First-principles data

InSiSb [Imm2] by r²SCAN+rVV10 → unit-cell volume 348.4 Å³, number of formula units Z 4, volume per atom 29.03 Å³
BiFe₁₃Pr₆ [I4/mcm] by r2SCAN → unit cell volume (80 atoms) 1597 Å³
CsKOsO4 [I-4] by MACE-MPA-0 (machine-learned potential) → unit-cell volume 374.8 Å³, number of formula units Z 2, volume per atom 26.77 Å³
PdCuRbSe₅ [P2₁/m] by r2SCAN → unit-cell volume (16 atoms) 415.2 Å³, volume per atom 25.95 Å³
Al₄VTi [I4₁md] by r2SCAN → unit cell volume (24 atoms) 360.5 Å³
Re₃Ti₅ [P4/mmm] by LDA → unit cell volume (8 atoms) 119.3 Å³
Ga₂InBAs₄ [Pm] by HSE06 → unit cell volume (8 atoms) 173.6 Å³
KRh5P3 [P4/nmm] by r2SCAN → unit cell volume (18 atoms) 328.0 Å³, volume per atom 18.22 Å³
Ag₂SeBr₆ [Fm-3m] by SevenNet-0 (machine-learned potential) → conventional cell volume (Z = 4) 1051 Å³, volume per atom 29.20 Å³
CsBF₄ (cesium tetrafluoroborate) [I4₁/amd] by r²SCAN+rVV10 → conventional cell volume (24 atoms) 393.4 Å³
Tl₂Pd₅Y [I4/mmm] by r2SCAN → cell volume V 289.8 Å³, number of atoms in the cell 16
NiCoGeSi [Pmn2₁] by PBE → unit cell volume (Z = 2) 101.9 Å³
beta-silicon nitride [P6₃/m] by PBEsol → unit cell volume (Z = 2) 146.7 Å³
PtK₂ [P6₃/mmc] by r²SCAN+rVV10 → unit cell volume 172.0 Å³, number of atoms in the cell 6
CuAg₅ [Pmmm] by EAM (force field) → unit cell volume 98.39 Å³, number of formula units Z 1
CoTiGe [P6₃/mmc] by HISS (remark: doubtful: a missing or small moment may come from starting with too little spin, or none) → conventional cell volume (Z = 2) 76.91 Å³, volume per atom 12.82 Å³
TaAl2 [Pmmn] by r²SCAN+rVV10 → unit cell volume 100.3 Å³, number of formula units Z 2
NiAu [Pm-3m] by EAM (force field) → volume of the conventional unit cell 27.82 Å³, number of formula units Z 1
Ir₃Ti₄ [R-3] by PET-OMat-S (machine-learned potential) → unit cell volume (hexagonal axes) 635.9 Å³, number of formula units Z 6, volume per atom 15.14 Å³
TiN (titanium nitride) by PET-OMat-S (machine-learned potential) → volume of the unit cell 76.99 Å³, number of formula units Z 4
Heusler ZrNi2In [Fm-3m] by LDA → unit cell volume 233.6 Å³, number of formula units Z 4
SnPb₂At₆ [C2/m] by r²SCAN+rVV10 → conventional cell volume (Z = 2) 790.7 Å³
MnIr3 [Pm-3m] by PBEsol → volume of the conventional unit cell 53.81 Å³, number of atoms in the cell 4, volume per atom 13.45 Å³
CuO2 [Cmcm] by vdW-DF → unit-cell volume (12 atoms) 121.7 Å³